Computed values

monoclinic La3InSn3 (C2/m, no. 12) by r2SCAN -> states at the Fermi level 0.72 per eV per atom
orthorhombic NiPtSi (Pnma, no. 62) by r2SCAN -> states at the Fermi level 0.54 per eV per atom
orthorhombic Co2SnP (Pmmn, no. 59) by r2SCAN -> states at the Fermi level 0.42 per eV per atom
tetragonal WPt9Zn2 (P4/mmm, no. 123) by r2SCAN -> states at the Fermi level 0.61 per eV per atom
monoclinic FeRhP6 (C2/m, no. 12) by r2SCAN -> states at the Fermi level 0.082 per eV per atom
tetragonal Ta3Nb4Zn (P4/mmm, no. 123) by r2SCAN -> states at the Fermi level 1.14 per eV per atom
cubic Ca4Pt7Ge6 (Im-3m, no. 229) by r2SCAN -> states at the Fermi level 0.40 per eV per atom
monoclinic Sc3CoGa3 (C2/m, no. 12) by r2SCAN -> states at the Fermi level 0.50 per eV per atom
monoclinic Rh2Bi5 (C2/c, no. 15) by r2SCAN+rVV10 -> states at the Fermi level 0.51 per eV per atom
monoclinic La2Au2As3 (C2/m, no. 12) by r2SCAN -> states at the Fermi level 0.025 per eV per atom
tetragonal Hf3Mn2Rh (P4/mmm, no. 123) by r2SCAN -> states at the Fermi level 0.65 per eV per atom
Ag2Au9In (P4/mmm) by r2SCAN -> states at the Fermi level 0.28 per eV per atom
RbPtOsO6 (Imma) by r2SCAN -> states at the Fermi level 0.37 per eV per atom
monoclinic Mg2Pt2Al (C2/c, no. 15) by r2SCAN -> states at the Fermi level 0.23 per eV per atom
orthorhombic Ag4AuBi (Pmma, no. 51) by r2SCAN -> states at the Fermi level 0.25 per eV per atom
orthorhombic Ba3PtAu2 (Cmmm, no. 65) by r2SCAN -> states at the Fermi level 0.55 per eV per atom